First-principles data

We ran r2SCAN meta-GGA on Li4BiGaO6 in C2 and found that its E above hull is 9 meV per atom, its atomisation energy per atom is 4.22 eV atom⁻¹, its mass per unit volume is 5.75 g/cm^3 and its spin-orbit-corrected formation energy per atom is -1.810 eV atom⁻¹. We ran r2SCAN meta-GGA on Sc₃Pu(BO₃)₄ in C2, no. 5 and found that its E above hull is 6 meV per atom, its atomisation energy per atom is 6.94 eV atom⁻¹, its mass per unit volume is 4.64 g/cm^3 and its spin-orbit-corrected formation energy per atom is -3.229 eV atom⁻¹.